TlMgScI2Br4 in No. 5 by LDA (remark: doubtful: it relaxed to a cell whose proportions differ from the given one's by over 8%) => unit cell volume 560.3 Å³, number of formula units Z 2, volume per atom 31.13 Å³
Sc2GaN3 in No. 59 by PBEsol => unit cell volume (Z = 2) 127.5 Å³
MnNi5 in No. 189 by HSE12s (remark: doubtful) => unit cell volume (6 atoms) 77.88 Å³
Nd32RhBi15Sb16 in No. 221 by r2SCAN => unit cell volume (Z = 1) 2132 Å³, volume per atom 33.31 Å³
HAuO2 in Pmn21 by r2SCAN (remark: doubtful: the cell's symmetry or starting geometry may have kept it from a lower structure) => cell volume V 80.45 Å³, number of formula units Z 2
Hf2PbAs3 in No. 115 by vdW-DF3-opt1 => unit cell volume (6 atoms) 123.3 Å³, volume per atom 20.55 Å³
Zn3In2O6 in No. 160 by r2SCAN => volume of the conventional unit cell (hexagonal axes) 419.8 Å³, number of atoms in the cell 33
Gd2Ni2GeSi in P-6m2 by r2SCAN => unit cell volume 113.1 Å³, number of formula units Z 1, volume per atom 18.85 Å³
Ti2Co4AgAl in No. 65 by PBEsol => cell volume V (Z = 2) 197.5 Å³
C15 PuNi2 by optPBE-vdW => unit cell volume 365.6 Å³, number of atoms in the cell 24, volume per atom 15.23 Å³
Cu8SnS8 in No. 115 by r2SCAN => cell volume V 300.9 Å³, number of atoms in the cell 17
CsRb2LaI6 in R3 by PBEsol => conventional cell volume (hexagonal axes) 1622 Å³, number of formula units Z 3, volume per atom 54.05 Å³
MgAl2O4 in Cmcm by PBEsol => unit cell volume 240.9 Å³, number of formula units Z 4
MgNi2AuN in No. 123 by r2SCAN => conventional cell volume 60.06 Å³, number of formula units Z 1, volume per atom 12.01 Å³
TiWSn4 in Fdd2 by PET-OMAD-S (machine-learned potential) => volume of the conventional unit cell 998.2 Å³, number of atoms in the cell 48
Rb2PdF6 in No. 225 by r²SCAN+rVV10 => volume of the unit cell 595.1 Å³, number of formula units Z 4, volume per atom 16.53 Å³
InB3N4 in No. 6 by HSE06 => cell volume V 68.82 Å³, number of formula units Z 1
ScGaO3 in No. 12 by PBE => cell volume 226.3 Å³, number of atoms in the cell 20
SnZrS3 in No. 62 by PBEsol => unit-cell volume (Z = 4) 459.5 Å³, volume per atom 22.98 Å³
GaAl2P3 in No. 156 by GFN1-xTB (tight binding) => unit cell volume 130.6 Å³, number of formula units Z 1
Lu2CrO6 in No. 15 by r2SCAN => unit cell volume 869.8 Å³, number of formula units Z 8, volume per atom 12.08 Å³
Ta2CrRu in No. 123 by PBEsol => cell volume 59.47 Å³, number of formula units Z 1, volume per atom 14.87 Å³
MnIn31Te16S32 in No. 8 by r²SCAN+rVV10 => cell volume V 4930 Å³, number of atoms in the cell 160, volume per atom 30.81 Å³
phoenicochroite (Pb2CrO5) by r2SCAN => volume of the unit cell 519.7 Å³, number of formula units Z 4, volume per atom 16.24 Å³